UCs2S2Cl4 (C2/m, No. 12) by r²SCAN + SOC => valence spin splitting 0.00 meV, valence spin splitting coefficient α 0.00 eV Å, conduction spin splitting 0.00 meV, conduction spin splitting coefficient α 0.00 eV Å
Y3AsO7 (Cmcm, No. 63) by DFT-r2SCAN => energy above hull 33 meV/atom, cohesive energy 6.35 eV/atom, density 5.53 g/cm³
iron chlorine boracite (Fe3B7O13Cl) (R3c, No. 161), at 600 K by r²SCAN+U => lattice thermal conductivity 5.2 W/(m K), isotopically pure lattice thermal conductivity 5.2 W/(m K), lattice thermal conductivity in 100 nm grains 3.7 W/(m K), lattice thermal diffusivity 1.5 mm²/s, isochoric heat capacity 3.56 MJ/(m³ K), heat capacity weighted anharmonic linewidth percent of frequency 2.0
Rh5SnP (rhodium tin phosphide) (P4/mmm, No. 123) by DFT-r2SCAN => states at Fermi level with spin-orbit coupling 0.73 per eV per atom